At the DFT (r2SCAN) level, scheelite-type ZnCaF4 shows an isochoric specific heat at 298 K of 0.712 J/(g K).
According to r2SCAN+D3(BJ), Ta2SnS4Te2 (space group P3m1) has a density of 6.985 g/cm³, a mean distance to the nearest neighbour of 2.737 Å, a lattice constant a of 3.336 Å, a lattice constant c of 21.32 Å and a mean distance from the Sn site to its 6 nearest neighbours of 3.278 Å.
According to DFT (r2SCAN), potassium hexafluoropalladate(IV) (K2PdF6) (space group P-3m1) has a mean phonon frequency (K) of 117 cm-1, a mean phonon frequency (Pd) of 274 cm-1 and a mean phonon frequency (F) of 301 cm-1.
According to DFT (r2SCAN), RhBa3TlO6 (space group R-3c) has an energy above hull of 0.0 meV/atom, a cohesive energy of 4.89 eV/atom, a density of 7.60 g/cm³ and a formation energy with spin-orbit coupling of -2.097 eV/atom.
According to r2SCAN with HSE06 band edges, a Fe_Al center in AlLa3O6 (space group Cmc2_1) (in the growth environment that most promotes this defect) (remark: further charges may be stable; Its formation energy is below zero at every Fermi level, so either the crystal takes up this defect in bulk, or a competing phase that would limit it isn't listed) has a formation energy with Fermi level at valence band top (charge -3) of 14.21 eV.
At the DFT (PBEsol) level, AuAg4CuSn4 (space group Pm) (+1% biaxial strain in the (100) plane, other dimensions held) shows a mean distance to the nearest neighbour of 2.781 Å, a shortest distance from Ag to its first shell of neighbours of 2.695 Å and a longest distance from Ag to its first shell of neighbours of 3.533 Å.
According to DFT (r2SCAN), ordered Hf0.75Zr0.25Pt3 (space group P4/mmm) has a colour CIELAB (L*) of 79, a colour CIELAB (a*) of 6, a colour CIELAB (b*) of -3 and a colour CIELAB (C*) of 7.
At the revTPSS level, T′-phase lanthanum cuprate shows a density of states within about 0.2 eV of the Fermi level of 0.115 states/eV per atom.
According to DFT (r2SCAN), InIr2La8 (space group C2/m) has a volume of 32.2 Å³ per atom.
According to DFT (r2SCAN), Ta2C (space group Pnnm) has a formation energy of -0.65 eV per atom. Measurements on Ta2C (P-3m1) find a formation enthalpy of -48.5 kcal/mol, or -0.701 eV/atom (298 K).
At the hybrid DFT (HSE06) level, CeRbFr2Cl6 (space group Fm-3m) shows a sizes of the largest moments within atomic spheres (Ce) of 0.98 μB.
According to TASK, Li2WO6Te (space group P2_1/c) (using the r²SCAN-relaxed structure) has a computed band gap of 4.57 eV.